Simulation summary

vdW-DF2 run on rhombohedral tantalum(IV) selenide (TaSe₂) (R-3m) finished: cell volume (hexagonal axes) = 231.5 Å³, number of formula units Z = 3
PET-OMAD-S+D3(BJ) (machine-learned potential) run on monoclinic Rb₂HSeI (P2₁/m) (remark: doubtful: it relaxed to a cell whose proportions differ from the given one's by over 8%) finished: cell volume (Z = 2) = 317.3 Å³
r²SCAN run on tetragonal MgSnS₂ (P4/nmm) finished: cell volume (16 atoms) = 355.9 Å³
r²SCAN run on Ba4Sr4Ca5 (I4/m) finished: cell volume (26 atoms) = 1408 Å³
HSE run on LaY3C2S2 (R-3m) finished: cell volume (hexagonal axes, 48 atoms) = 966.7 Å³
r²SCAN run on tetragonal CaPdGa₂Ge (I4mm) finished: cell volume (10 atoms) = 190.7 Å³
r²SCAN run on monoclinic Lu₃CmS₆ (P2₁/m) finished: cell volume = 447.4 Å³, number of atoms in the cell = 20
r2SCAN+rVV10 run on tetragonal TaNiAl₂ (P4/mmm) finished: cell volume = 55.98 Å³, number of formula units Z = 1
r²SCAN run on tetragonal Sr₂Pt₄Si₃Sb (P-4m2) finished: cell volume (10 atoms) = 195.5 Å³
r²SCAN run on cubic Na₆HgCl₈ (Fm-3m) finished: cell volume = 1417 Å³, number of formula units Z = 4
r²SCAN run on rhombohedral Mg₃Sc₆Zr₂Te₁₄Se₂ (R3m) finished: cell volume (hexagonal axes, Z = 3) = 2538 Å³
GFN1-xTB (tight binding) run on w-indium mononitride finished: cell volume (4 atoms) = 69.66 Å³